Computed values

Co₄RhPd (F4̄3m) by r²SCAN -> volume dependence of the magnetic moment, ∂ln m/∂ln V 0.35, bulk modulus 212 GPa
La₆As₂TeSe₃ (C2/m) by r²SCAN+rVV10 -> real part of the dielectric function at 633 nm 3.3, absorptive part ε2 of the complex permittivity for 633 nm light 1.7
CaRuO₃ (Pnma), dilute Si solute by r²SCAN (remark: it replaces Ru; with a chemical potential of -1.4 eV for the replaced atom) -> solution enthalpy referenced to the pure solute element -5.79 eV
KCmSiS₄ (P2₁) by r²SCAN+rVV10 -> ΔE to next VB (same spin) 0.05 eV
Rb2KLuBr6 (Fm-3m) by r²SCAN -> r2SCAN-calculated gap in the absence of spin-orbit effects 4.77 eV
AgBiZnO₄ (Imma) by HSE06+SOC -> undoped c-axis Seebeck coefficient at 300 K -541 μV K⁻¹, undoped c-axis Seebeck coefficient at 600 K -266 μV K⁻¹, undoped c-axis Seebeck coefficient at 900 K -190 μV K⁻¹
monolayer platinum disulfide/iridium(100) interface by r²SCAN+rVV10 (remark: the sheet didn't stay whole) -> work of separation without relaxation 2.19 J m-2, vertical separation dz at the interface 2.10 Å, work function Φ of the contact 5.75 eV, ΔE_vac on adding the sheet -0.362 eV
HfNb₃N₂ (P4mm), on the lattice of HfW3N2 by PET-OMat-S (machine-learned potential) -> C44 87.64 GPa, Voigt-Reuss-Hill Poisson ratio ν_VRH 0.337, vL (polycrystal) 6.566 km s⁻¹, vt (polycrystal) 3.258 km s⁻¹, ΘD (elastic) 465.8 K
Sc₂CrVO₆ (R3) by r²SCAN+U -> Néel temperature 66 K, mean-field estimate of the ordering temperature 92 K, Weiss constant θ 10 K, spin-wave bandwidth 33 meV, maximum magnon velocity 4.4 km s⁻¹
YCo₃H₂ (R3̄m) by r²SCAN -> density of states at the Fermi energy 0.27 per eV per atom
Mg₂Al₂Se₅ (P3̄m1), at 300 K by r²SCAN+rVV10 -> median group velocity of heat-carrying phonons along the direction of lowest thermal conductivity 1.3 km s⁻¹, median relaxation time of heat-carrying phonons along the lowest-κ direction 60 ps
Rb3H3P2O8 (C2/m) by r²SCAN -> first-neighbor distance r(H–O) 1.20 Å, first-neighbor distance r(P–O) 1.51 Å, first-neighbor distance r(Rb–O) 2.84 Å
PtTeCl2 (P21/m), O substituting for Cl (1-fold site), 1 in 16 by DD-RSH-CAM -> calculated E_gap (HOMO-LUMO) 1.208 eV, total spin moment ms of the cell 1 μB, largest atomic spin magnetic moment 0.463 μB
CaB₂C₆ (Fmm2) by r²SCAN (remark: signs depend on the cell's orientation) -> r33^ion 0.59 pm/V, r51^ion -2.22 pm/V, r13^ion -1.66 pm/V, r23^ion 0.20 pm/V, r42^ion 0.13 pm/V
Zr4InGe (P4/mcc) by r²SCAN -> partial DOS of Zr 4d states at EF per eV and Zr atom 0.90, partial DOS of In 5s states at EF per eV and In atom 0.020, partial DOS of In 5p states at EF per eV and In atom 0.36, partial DOS of Ge 4s states at EF per eV and Ge atom 0.011, partial DOS of Ge 4p states at EF per eV and Ge atom 0.15
potassium hexafluorosilicate (110)/lanthanum disilicate (011) interface by r²SCAN+rVV10 -> work of separation per unit area 0.81 J m-2, shortest distance across the interface 2.59 Å, interface dipole potential step ΔV 1.69 eV
InP, vacancy-mediated magnesium diffusion on the indium sublattice, net charge -4 by CCSD(T) embedded in RPA+ (remark: The guest and the vacancy have formal charges of one sign, so they may repel, and be kept together only by the definition; In r2SCAN a form with the empty site further from the guest, or the host further rearranged, lies up to 0.2 eV below the lowest compact form; The region's orbitals weren't clearly set apart from the rest in both structures, so the two regions may not be alike; this method missed its lab check) -> activation energy for 3D migration 1.66 eV
krieselite (Al₂GeO₄F₂), at 600 K by r²SCAN -> lattice contribution to the thermal conductivity parallel to a 9.6 W/(m·K), κ_lat (b axis) 9.3 W/(m·K), LTC along the c-axis 9.6 W/(m·K)
Ra3SrCa2Se3Te3 (Cm) by N12 -> mean electronic dielectric constant ε∞ 5.895, n∞ (orientational average) 2.428
C4H6N2Se3 (P21/c), on the lattice of C4H6N2S3 by HSE12 -> electron band mass 1.95 m₀
SrPt₂InSb (P2₁/m) by r²SCAN -> calculated energy gap 0.00 eV
ordered In₀.₇₅Al₀.₂₅Sb (P4̄3m), praseodymium substituting for indium, in the growth that favours it most by r²SCAN+rVV10 with HSE06 band edges -> E_f(q = +1, EF = E_VBM) 2.64 eV, E_f(q = 0, EF = E_VBM) 2.19 eV, E_f(q = -1, EF = E_VBM) 3.63 eV
C₁₂H₆Li₂O₄ (P2₁/c), chlorine substituting for oxygen, site 4e at 0.08 0.04 0.69, in equilibrium with the phases into which the crystal would decompose by r²SCAN+rVV10 with HSE06 band edges (remark: further charges may be stable) -> E_f(q = 0, EF = E_VBM) 2.73 eV
Y₅Pd₄Zn (P4/mmm) by r²SCAN -> shear elastic modulus 32.3 GPa, Young's modulus 86.5 GPa, Poisson's ratio σ 0.34, ρ_calc 7.18 g/cm^3, bulk modulus 88.4 GPa, universal anisotropic index 0.02